First-principles data

* PdRb₂S (Cmcm, no. 63): r²SCAN conventional cell volume 441.4 Å³, number of atoms in the cell 16
* C₄H₈CaO₁₀P₂ (P2/c, no. 13): r2SCAN+rVV10 conventional cell volume (50 atoms) 490.5 Å³
* CaMg3H8 (Immm): PBE conventional cell volume (Z = 2) 269.7 Å³, volume per atom 11.24 Å³
* W2SiGe (P2/m): HSE06 conventional cell volume 59.37 Å³, number of atoms in the cell 4
* FeSc (Pm3̄m, no. 221): MS0 (remark: doubtful) conventional cell volume 30.73 Å³, number of formula units Z 1
* N₄Ta₃ (I4̄3d, no. 220): r²SCAN conventional cell volume (28 atoms) 397.0 Å³
* nickel aluminate (NiAl₂O₄) (Cm, no. 8): r2SCAN+U conventional cell volume 783.7 Å³, number of formula units Z 12
* GeO₇Ta₂ (C2, no. 5): r2SCAN+rVV10 conventional cell volume (Z = 2) 247.8 Å³
* Cd₄OTe₃ (P4̄3m, no. 215): r²SCAN conventional cell volume (8 atoms) 234.9 Å³
* Au₃Cr (Pm3̄m, no. 221): PBEsol conventional cell volume 66.01 Å³, number of formula units Z 1, volume per atom 16.50 Å³
* AlC₂LiSi (P3m1, no. 156): r²SCAN conventional cell volume (5 atoms) 53.60 Å³
* F₆GaV (R3̄, no. 148): r²SCAN conventional cell volume (hexagonal axes) 287.9 Å³, number of atoms in the cell 24